First-principles data

[DFT-r2SCAN] monoclinic Cs1 Li2 Rb1 S4 Zn2 [C2, no. 5]: unit cell volume = 458.7 Å³, number of formula units Z = 2
[DFT-r2SCAN] tetragonal As4 Hf5 [I4/m, no. 87]: cell volume V = 403.3 Å³, number of atoms in the cell = 18, volume per atom = 22.41 Å³
[DFT-PBEsol] Cd2Zn2SeTe3 [P-4m2]: unit-cell volume = 235.4 Å³, number of formula units Z = 1
[DFT-PBEsol] K2TaNbO6 [Fm-3m]: conventional cell volume = 507.5 Å³, number of formula units Z = 4
[DFT-r2SCAN] rhombohedral Cd1 Mg3 Se2 Te2 [R3m, no. 160]: volume of the conventional unit cell (hexagonal axes) = 731.0 Å³, number of formula units Z = 3
[rev-vdW-DF2] tetragonal F4 Na1 Sc1 [P4/mmm, no. 123]: conventional cell volume = 70.83 Å³, number of formula units Z = 1, volume per atom = 11.81 Å³
[MACE-MPA-0 (machine-learned potential)] SnGe2SiO8 [Imm2]: unit cell volume (48 atoms) = 478.2 Å³, volume per atom = 9.962 Å³
[DFT-PBE] L12 ThRh3: unit-cell volume (Z = 1) = 70.28 Å³, volume per atom = 17.57 Å³
[DFT-PBEsol] trigonal Cu2 Ga2 Ge1 [P-3m1, no. 164]: unit cell volume = 76.76 Å³, number of atoms in the cell = 5, volume per atom = 15.35 Å³
[r²SCAN+rVV10] hexagonal S1 Te1 Th1 [P-62m, no. 189]: volume of the conventional unit cell (Z = 3) = 235.3 Å³
[DFT (LDA)] KTiSn2O6 [Amm2]: unit-cell volume (Z = 2) = 374.6 Å³, volume per atom = 18.73 Å³
[DFT-r2SCAN] BaAl2SnO6 [P4/mmm]: unit cell volume (10 atoms) = 106.6 Å³